BaRuSi in Cmcm was studied in r²SCAN+rVV10, where its density of states at the Fermi level equals 0.58 per eV per atom.
Hf3TiN in C2/m was studied in DFT (r2SCAN), where its density of states at the Fermi level equals 0.96 per eV per atom.
Sr8Au2Sn in C2/m was studied in DFT (r2SCAN), where its density of states at the Fermi level equals 0.50 per eV per atom.
Within DFT (r2SCAN), Ti4MoNi3 in Pmmm is found to have a density of states at the Fermi level of 0.94 per eV per atom.
TbRhGe2 in Immm was studied in DFT (r2SCAN), where its density of states at the Fermi level equals 0.25 per eV per atom.
Within DFT (r2SCAN), Mg4NiIrIn2 in P-6m2 is found to have a density of states at the Fermi level of 0.53 per eV per atom.
Within DFT (r2SCAN), CaRh2GaSi in P4/nmm is found to have a density of states at the Fermi level of 0.34 per eV per atom.
SrIn2Sn3 in C2/c was studied in DFT (r2SCAN), where its density of states at the Fermi level equals 0.47 per eV per atom.
Within DFT (r2SCAN), Au5Zn2Al3 in P-1 is found to have a density of states at the Fermi level of 0.27 per eV per atom.
Ca3UZr2N6 in C2/m was studied in DFT (r2SCAN), where its density of states at the Fermi level equals 0.26 per eV per atom.
Sc3NbCo8 in R3m was studied in DFT (r2SCAN), where its density of states at the Fermi level equals 0.93 per eV per atom.
Within DFT (r2SCAN), Rh3PdGa4 in Pmmm is found to have a density of states at the Fermi level of 0.55 per eV per atom.
Within DFT (r2SCAN), Ti3Co2Zn in P4/mmm is found to have a density of states at the Fermi level of 0.49 per eV per atom.
Sr2RhPt3In4 in P-4m2 was studied in DFT (r2SCAN), where its density of states at the Fermi level equals 0.41 per eV per atom.
Within DFT (r2SCAN), Sc4TaIr5 in P4/mmm is found to have a density of states at the Fermi level of 0.50 per eV per atom.
Within DFT (r2SCAN), Ni4AuS8 in F-43m is found to have a density of states at the Fermi level of 0.46 per eV per atom.